Computed values

| Crystal | Symmetry | Case | Functional | Result |
|---|---|---|---|---|
| ZnRuNiZr | No. 47 | Mössbauer hyperfine parameters of 99Ru | r2SCAN | Ru Mössbauer isomer shift with respect to ruthenium metal -0.26 mm/s; Mössbauer quadrupole coupling of ruthenium -0.75 mm/s; V_zz(Ru) -9.71 ×10²¹ V/m²; η_Q(Ru) 0.38 |
| RuMoV | No. 129 | Mössbauer hyperfine parameters of 99Ru | r2SCAN | Ru Mössbauer isomer shift with respect to ruthenium metal -0.04 mm/s; Mössbauer quadrupole coupling of ruthenium -0.07 mm/s; V_zz(Ru) -0.94 ×10²¹ V/m²; η_Q(Ru) 0.00 |
| PtRuNiTi | No. 47 | Mössbauer hyperfine parameters of 99Ru | r2SCAN | Ru Mössbauer isomer shift with respect to ruthenium metal -0.12 mm/s; Mössbauer quadrupole coupling of ruthenium -0.42 mm/s; V_zz(Ru) -5.47 ×10²¹ V/m²; η_Q(Ru) 0.85 |
| Al4RuCaSi2 | No. 123 | Mössbauer hyperfine parameters of 99Ru | r2SCAN | Ru Mössbauer isomer shift with respect to ruthenium metal -0.10 mm/s; Mössbauer quadrupole coupling of ruthenium -0.47 mm/s; V_zz(Ru) -6.08 ×10²¹ V/m²; η_Q(Ru) 0.00 |
| RuPtGa2 | P4/mmm | 99Ru Mössbauer spectrum | r2SCAN | Ru Mössbauer isomer shift with respect to ruthenium metal -0.73 mm/s; Mössbauer quadrupole coupling of ruthenium 0.25 mm/s; V_zz(Ru) 3.28 ×10²¹ V/m²; η_Q(Ru) 0.00 |
| Ru2CoLa8 | No. 12 | Mössbauer hyperfine parameters of 99Ru | r2SCAN | Ru Mössbauer isomer shift with respect to ruthenium metal 0.18 mm/s; Mössbauer quadrupole coupling of ruthenium -1.01 mm/s; V_zz(Ru) -13.0 ×10²¹ V/m²; η_Q(Ru) 0.08 |
| RuIrZnSn | F-43m | 99Ru Mössbauer spectrum | r2SCAN | Ru Mössbauer isomer shift with respect to ruthenium metal -0.77 mm/s; Mössbauer quadrupole coupling of ruthenium 0.00 mm/s |
| PdRuLa2 | No. 38 | Mössbauer hyperfine parameters of 99Ru | r2SCAN | Ru Mössbauer isomer shift with respect to ruthenium metal -0.29 mm/s; Mössbauer quadrupole coupling of ruthenium 0.49 mm/s; V_zz(Ru) 6.33 ×10²¹ V/m²; η_Q(Ru) 0.87 |
| Ru2BaGe2B | No. 123 | Mössbauer hyperfine parameters of 99Ru | r2SCAN | Ru Mössbauer isomer shift with respect to ruthenium metal -0.36 mm/s; Mössbauer quadrupole coupling of ruthenium -0.29 mm/s; V_zz(Ru) -3.75 ×10²¹ V/m²; η_Q(Ru) 0.87 |
| In3Ru2Ce3 | No. 12 | Mössbauer hyperfine parameters of 99Ru | r2SCAN | Ru Mössbauer isomer shift with respect to ruthenium metal -0.41 mm/s; Mössbauer quadrupole coupling of ruthenium 1.81 mm/s; V_zz(Ru) 23.3 ×10²¹ V/m²; η_Q(Ru) 0.25 |
| SnRuMg | No. 129 | Mössbauer hyperfine parameters of 99Ru | r2SCAN | Ru Mössbauer isomer shift with respect to ruthenium metal -0.54 mm/s; Mössbauer quadrupole coupling of ruthenium 0.35 mm/s; V_zz(Ru) 4.56 ×10²¹ V/m²; η_Q(Ru) 0.00 |
| RuNi2Cr | No. 59 | Mössbauer hyperfine parameters of 99Ru | r2SCAN | Ru Mössbauer isomer shift with respect to ruthenium metal 0.04 mm/s; Mössbauer quadrupole coupling of ruthenium -0.23 mm/s; V_zz(Ru) -2.93 ×10²¹ V/m²; η_Q(Ru) 0.78 |